Simulation summary

Fe6CoRh (space group P4/mmm) by DFT-r2SCAN → bulk modulus 200 GPa
orthorhombic SnLa4Se2S (space group Imma) by r²SCAN+rVV10 → bulk modulus 68 GPa
tetragonal Sc-Ti-Ga compound ScTiGa2 (space group P4/mmm) by DFT-r2SCAN → bulk modulus 102 GPa
orthorhombic RuNi5Si6 (ruthenium nickel silicide) (space group Pmm2) by PET-OMat-S (machine-learned potential) (remark: doubtful: it relaxed to a cell whose proportions differ from the given one's by over 8%) → bulk modulus 184 GPa
orthorhombic Mn8Ge (manganese germanide) (space group Fmmm) by DFT-r2SCAN → bulk modulus 81 GPa
orthorhombic YAsS3 (space group Ama2) by r²SCAN+rVV10 → bulk modulus 24 GPa
LiZnBO3 (space group P-1) by DFT-r2SCAN → bulk modulus 95 GPa
CsCl-type CsBr (space group Pm-3m) by r²SCAN+rVV10 → bulk modulus 18 GPa; vs measured: bulk modulus 15.92 GPa
BaSrNi3 (space group P3m1) by r²SCAN+rVV10 → bulk modulus 37 GPa
tetragonal Zr-Ti-Al compound ZrTi2Al5 (space group I4/mmm) by DFT-r2SCAN → bulk modulus 115 GPa
cubic CaPt4Ge12 (calcium platinum germanide) (space group Im-3) by DFT-r2SCAN → bulk modulus 113 GPa
tetragonal ZrTi2InC (zirconium titanium indium carbide) (space group P4/mmm) by DFT-PBEsol → bulk modulus 153 GPa